In₂RhY [Cmcm] by r²SCAN => cell volume per atom 21.7 Å³ per atom